Computed values

## Fe2CaSiP (I4mm, no. 107)
r²SCAN results
modulus of elasticity in shear: 72.9 GPa
elastic modulus: 179 GPa
Poisson ratio: 0.23
crystal density: 4.56 g cm⁻³
bulk modulus under hydrostatic loading: 110 GPa
universal anisotropy: 0.13

## MnNb6As2 (P-62m, no. 189)
r²SCAN results
modulus of elasticity in shear: 84.2 GPa
elastic modulus: 219 GPa
Poisson ratio: 0.30
crystal density: 8.45 g cm⁻³
bulk modulus under hydrostatic loading: 180 GPa
universal anisotropy: 0.03